At the PBEsol level, Sr2TiNbO6 (P4/mmm, tetragonal) shows a volume of the unit cell of 124.3 Å³, a number of atoms in the cell of 10 and a volume per atom of 12.43 Å³.
According to r2SCAN, Li4ZnO3 (Imm2, orthorhombic) has a unit cell volume of 149.4 Å³, a number of atoms in the cell of 16 and a volume per atom of 9.340 Å³.
According to SevenNet-0 (machine-learned potential), chalcopyrite MgSiN2 has a cell volume V (16 atoms) of 172.9 Å³ and a volume per atom of 10.81 Å³.
At the PBE level, BaPdSe (P63/mmc, hexagonal) shows a cell volume of 156.8 Å³ and a number of atoms in the cell of 6.